First-principles data

PdCrSbO6 (space group P42nm), at 600 K / r2SCAN+U / lattice contribution to the thermal conductivity along a within one grain of size 100 nm: 7.7 W m-1 K-1 / b-axis lattice thermal conductivity of a single 100 nm grain: 7.7 W m-1 K-1 / c-axis κ$_{ph}$ within one 100 nm crystallite: 10 W m-1 K-1
triclinic SrMgSn(PO$_{4}$)$_{2}$ (space group P$\bar{1}$, triclinic), calculated at 300 K / r2SCAN meta-GGA / lattice contribution to the thermal conductivity along a within one grain of size 100 nm: 1.1 W m-1 K-1 / b-axis lattice thermal conductivity of a single 100 nm grain: 1.2 W m-1 K-1 / c-axis κ$_{ph}$ within one 100 nm crystallite: 0.98 W m-1 K-1
O3-type KCrO$_{2}$, calculated at 300 K / r2SCAN+U / lattice contribution to the thermal conductivity along a within one grain of size 100 nm: 20 W m-1 K-1 / b-axis lattice thermal conductivity of a single 100 nm grain: 20 W m-1 K-1 / c-axis κ$_{ph}$ within one 100 nm crystallite: 8.0 W m-1 K-1
monoclinic CuGeO$_{3}$ (space group P2$_{1}$/c, monoclinic), calculated at 300 K / r2SCAN meta-GGA / lattice contribution to the thermal conductivity along a within one grain of size 100 nm: 6.7 W m-1 K-1 / b-axis lattice thermal conductivity of a single 100 nm grain: 7.3 W m-1 K-1 / c-axis κ$_{ph}$ within one 100 nm crystallite: 8.7 W m-1 K-1
Gd4Zr3O12 (space group P1), at 300 K / r2SCAN meta-GGA / lattice contribution to the thermal conductivity along a within one grain of size 100 nm: 2.0 W m-1 K-1 / b-axis lattice thermal conductivity of a single 100 nm grain: 1.8 W m-1 K-1 / c-axis κ$_{ph}$ within one 100 nm crystallite: 1.6 W m-1 K-1
orthorhombic LiDyO$_{2}$ (space group Pnma, orthorhombic), calculated at 300 K / r2SCAN meta-GGA / lattice contribution to the thermal conductivity along a within one grain of size 100 nm: 3.2 W m-1 K-1 / b-axis lattice thermal conductivity of a single 100 nm grain: 5.6 W m-1 K-1 / c-axis κ$_{ph}$ within one 100 nm crystallite: 2.7 W m-1 K-1
CdAsP (space group I212121), at 300 K / r2SCAN meta-GGA / lattice contribution to the thermal conductivity along a within one grain of size 100 nm: 3.5 W m-1 K-1 / b-axis lattice thermal conductivity of a single 100 nm grain: 1.6 W m-1 K-1 / c-axis κ$_{ph}$ within one 100 nm crystallite: 2.0 W m-1 K-1
orthorhombic AsO$_{2}$ (space group Pnma, orthorhombic), calculated at 300 K / r2SCAN+rVV10 / lattice contribution to the thermal conductivity along a within one grain of size 100 nm: 1.4 W m-1 K-1 / b-axis lattice thermal conductivity of a single 100 nm grain: 3.6 W m-1 K-1 / c-axis κ$_{ph}$ within one 100 nm crystallite: 1.6 W m-1 K-1
rhombohedral SrHfO$_{3}$ (space group R$\bar{3}$, rhombohedral), calculated at 600 K / r2SCAN meta-GGA / lattice contribution to the thermal conductivity along a within one grain of size 100 nm: 3.1 W m-1 K-1 / b-axis lattice thermal conductivity of a single 100 nm grain: 3.1 W m-1 K-1 / c-axis κ$_{ph}$ within one 100 nm crystallite: 2.1 W m-1 K-1
trigonal CaZnCoF$_{6}$ (space group P$\bar{3}$1c, trigonal), calculated at 300 K / r2SCAN+U / lattice contribution to the thermal conductivity along a within one grain of size 100 nm: 4.3 W m-1 K-1 / b-axis lattice thermal conductivity of a single 100 nm grain: 4.3 W m-1 K-1 / c-axis κ$_{ph}$ within one 100 nm crystallite: 3.2 W m-1 K-1
monoclinic Al$_{2}$O$_{3}$ (space group C2/m, monoclinic), calculated at 300 K / r2SCAN meta-GGA / lattice contribution to the thermal conductivity along a within one grain of size 100 nm: 6.5 W m-1 K-1 / b-axis lattice thermal conductivity of a single 100 nm grain: 10 W m-1 K-1 / c-axis κ$_{ph}$ within one 100 nm crystallite: 9.1 W m-1 K-1
orthorhombic AgSbS (space group Pnma, orthorhombic), calculated at 300 K / r2SCAN+rVV10 / lattice contribution to the thermal conductivity along a within one grain of size 100 nm: 0.35 W m-1 K-1 / b-axis lattice thermal conductivity of a single 100 nm grain: 0.85 W m-1 K-1 / c-axis κ$_{ph}$ within one 100 nm crystallite: 0.35 W m-1 K-1
NaBa3RuO6 (space group R-3c), at 300 K / r2SCAN meta-GGA / lattice contribution to the thermal conductivity along a within one grain of size 100 nm: 2.5 W m-1 K-1 / b-axis lattice thermal conductivity of a single 100 nm grain: 2.5 W m-1 K-1 / c-axis κ$_{ph}$ within one 100 nm crystallite: 2.9 W m-1 K-1
orthorhombic Cs$_{2}$MnTiSe$_{4}$ (space group Fddd, orthorhombic), calculated at 300 K / r2SCAN+rVV10 / lattice contribution to the thermal conductivity along a within one grain of size 100 nm: 1.2 W m-1 K-1 / b-axis lattice thermal conductivity of a single 100 nm grain: 0.35 W m-1 K-1 / c-axis κ$_{ph}$ within one 100 nm crystallite: 0.23 W m-1 K-1
orthorhombic CaYCuTeS$_{2}$ (space group Cmcm, orthorhombic), calculated at 600 K / r2SCAN meta-GGA / lattice contribution to the thermal conductivity along a within one grain of size 100 nm: 1.6 W m-1 K-1 / b-axis lattice thermal conductivity of a single 100 nm grain: 0.67 W m-1 K-1 / c-axis κ$_{ph}$ within one 100 nm crystallite: 1.4 W m-1 K-1
rhombohedral B4C (space group R-3m), at 600 K / r2SCAN meta-GGA / lattice contribution to the thermal conductivity along a within one grain of size 100 nm: 30 W m-1 K-1 / b-axis lattice thermal conductivity of a single 100 nm grain: 30 W m-1 K-1 / c-axis κ$_{ph}$ within one 100 nm crystallite: 35 W m-1 K-1
hexagonal SrSnSi$_{3}$O$_{9}$ (space group P$\bar{6}$c2, hexagonal), calculated at 600 K / r2SCAN meta-GGA / lattice contribution to the thermal conductivity along a within one grain of size 100 nm: 1.6 W m-1 K-1 / b-axis lattice thermal conductivity of a single 100 nm grain: 1.6 W m-1 K-1 / c-axis κ$_{ph}$ within one 100 nm crystallite: 2.3 W m-1 K-1
YMnAlO5 (space group Pbam), at 600 K / r2SCAN+U / lattice contribution to the thermal conductivity along a within one grain of size 100 nm: 3.9 W m-1 K-1 / b-axis lattice thermal conductivity of a single 100 nm grain: 6.0 W m-1 K-1 / c-axis κ$_{ph}$ within one 100 nm crystallite: 5.7 W m-1 K-1
orthorhombic La$_{5}$Y$_{3}$O$_{12}$ (space group I2$_{1}$2$_{1}$2$_{1}$, orthorhombic), calculated at 600 K / r2SCAN meta-GGA / lattice contribution to the thermal conductivity along a within one grain of size 100 nm: 2.2 W m-1 K-1 / b-axis lattice thermal conductivity of a single 100 nm grain: 2.2 W m-1 K-1 / c-axis κ$_{ph}$ within one 100 nm crystallite: 2.1 W m-1 K-1
SrInAsO (space group P63mc), at 600 K / r2SCAN meta-GGA / lattice contribution to the thermal conductivity along a within one grain of size 100 nm: 2.1 W m-1 K-1 / b-axis lattice thermal conductivity of a single 100 nm grain: 2.1 W m-1 K-1 / c-axis κ$_{ph}$ within one 100 nm crystallite: 1.2 W m-1 K-1
trigonal BaCoV$_{2}$O$_{8}$ (space group P$\bar{3}$, trigonal), calculated at 600 K / r2SCAN+U / lattice contribution to the thermal conductivity along a within one grain of size 100 nm: 1.7 W m-1 K-1 / b-axis lattice thermal conductivity of a single 100 nm grain: 1.7 W m-1 K-1 / c-axis κ$_{ph}$ within one 100 nm crystallite: 1.1 W m-1 K-1
tetragonal Mg$_{14}$NiVO$_{16}$ (space group P4/mmm, tetragonal), calculated at 300 K / r2SCAN+U / lattice contribution to the thermal conductivity along a within one grain of size 100 nm: 13 W m-1 K-1 / b-axis lattice thermal conductivity of a single 100 nm grain: 13 W m-1 K-1 / c-axis κ$_{ph}$ within one 100 nm crystallite: 16 W m-1 K-1
orthorhombic Ba$_{3}$In$_{2}$P$_{4}$ (space group Pnnm, orthorhombic), calculated at 300 K / r2SCAN+rVV10 / lattice contribution to the thermal conductivity along a within one grain of size 100 nm: 1.4 W m-1 K-1 / b-axis lattice thermal conductivity of a single 100 nm grain: 1.4 W m-1 K-1 / c-axis κ$_{ph}$ within one 100 nm crystallite: 2.9 W m-1 K-1
monoclinic Al$_{2}$Se$_{3}$ (space group Cc, monoclinic), calculated at 300 K / r2SCAN meta-GGA / lattice contribution to the thermal conductivity along a within one grain of size 100 nm: 2.7 W m-1 K-1 / b-axis lattice thermal conductivity of a single 100 nm grain: 2.3 W m-1 K-1 / c-axis κ$_{ph}$ within one 100 nm crystallite: 3.9 W m-1 K-1